Calculated properties

We ran GGA-PBEsol on orthorhombic HfTiW2Si4 (Pmmm) and found that its volume is 14.8 Å³ per atom.

As measured, TiO2 (rutile, P42/mnm) has a surface electron affinity of 4 eV (single crystal, derived from Au barrier height, assuming effective mass 9 m0, Au Schottky barrier). We ran r²SCAN on a (010) slab of bronze-phase TiO2 (outermost layer TiO2, subsurface TiO2, from the bulk band edges) and found that its surface electron affinity is 4.40 eV.